Mo₂Re₂S₅Te₃ [P3m1, trigonal]
functional: HSE06+D3(BJ)
unit cell volume: 224.7 Å³
number of atoms in the cell: 12

WSiC₂ [Pmn2₁, orthorhombic]
functional: SG4
conventional cell volume: 91.20 Å³
number of formula units Z: 2

bct indium
functional: DFT-LDA
volume of the conventional unit cell (2 atoms): 50.04 Å³

PtIn₂GeS₅ [P-1, triclinic]
functional: r²SCAN+rVV10
volume of the conventional unit cell: 758.2 Å³
number of atoms in the cell: 36
volume per atom: 21.06 Å³